Computed values

crystal; space group; method; result
CaPbC2O6; #148; DFT-LDA; volume of the unit cell (hexagonal axes, 30 atoms) 380.1 Å³
Mg2LaNbO6; #225; SevenNet-l3i5 (machine-learned potential); "volume of the unit cell 634.3 Å³; number of atoms in the cell 40"
B2 CoGa; Pm-3m; DFT (PBEsol); "volume of the unit cell 23.25 Å³; number of formula units Z 1"
Mg2Co5O7; Imm2; PET-OMat-S (machine-learned potential); volume of the unit cell (28 atoms) 344.3 Å³